Task: estimate the r2SCAN+rVV10 result for CaZrBi2 [R-3m].
Answer: CIE 1976 lightness 65, CIELAB red-green coordinate a* -1, color parameter b* -8 and C* 8

Task: estimate the r2SCAN meta-GGA result for BaPdGaAl [R3m].
Answer: CIE 1976 lightness 74, CIELAB red-green coordinate a* -3, color parameter b* 17 and C* 18

Task: estimate the r2SCAN meta-GGA result for SrAg2Sn2 [P4/nmm].
Answer: CIE 1976 lightness 71, CIELAB red-green coordinate a* 18, color parameter b* 2 and C* 18

Task: estimate the r2SCAN meta-GGA result for Ti3C2Bi [P63/mmc].
Answer: CIE 1976 lightness 72, CIELAB red-green coordinate a* 6, color parameter b* -4 and C* 7

Task: estimate the r2SCAN meta-GGA result for Cu2Sb3 [R-3c].
Answer: CIE 1976 lightness 92, CIELAB red-green coordinate a* -1, color parameter b* 3 and C* 3

Task: estimate the r2SCAN meta-GGA result for SnIn12Mg3 [P4/mmm, no. 123].
Answer: CIE 1976 lightness 96, CIELAB red-green coordinate a* 0.00, color parameter b* 0.00 and C* 0.00

Task: estimate the r2SCAN meta-GGA result for Sc2Pt4InGe [Amm2].
Answer: CIE 1976 lightness 75, CIELAB red-green coordinate a* 2, color parameter b* 5 and C* 5

Task: estimate the r2SCAN meta-GGA result for Mo2PuSi2C [P4/mmm, no. 123].
Answer: CIE 1976 lightness 77, CIELAB red-green coordinate a* -1, color parameter b* 2 and C* 2

Task: estimate the r2SCAN meta-GGA result for Sn4SrNa2 [C2/c, no. 15].
Answer: CIE 1976 lightness 78, CIELAB red-green coordinate a* 0.00, color parameter b* -3 and C* 3

Task: estimate the r2SCAN meta-GGA result for Sc3Rh4Sb [R-3m].
Answer: CIE 1976 lightness 72, CIELAB red-green coordinate a* -5, color parameter b* 9 and C* 10

Q: What does r2SCAN meta-GGA give for B8 AlP?
A: The CIE 1976 lightness is 74, the CIELAB red-green coordinate a* is -4, the color parameter b* is -3 and the C* is 5.

Task: estimate the r2SCAN+U result for BiCr2TiO8 [Cmmm].
Answer: CIE 1976 lightness 53, CIELAB red-green coordinate a* 4, color parameter b* -1 and C* 4

Task: estimate the r2SCAN meta-GGA result for NbZrB2 [Amm2, no. 38].
Answer: CIE 1976 lightness 74, CIELAB red-green coordinate a* 2, color parameter b* 4 and C* 5

Task: estimate the r2SCAN meta-GGA result for Co5Nb3 [Cmmm, no. 65].
Answer: CIE 1976 lightness 79, CIELAB red-green coordinate a* 1, color parameter b* -1 and C* 2

Task: estimate the r2SCAN meta-GGA result for Zr4Hf2Sc [R-3m, no. 166].
Answer: CIE 1976 lightness 82, CIELAB red-green coordinate a* -1, color parameter b* 1 and C* 2

Q: What does r2SCAN meta-GGA give for Al4Zn5 [I4/mmm, no. 139]?
A: The CIE 1976 lightness is 90, the CIELAB red-green coordinate a* is 0.00, the color parameter b* is -7 and the C* is 7.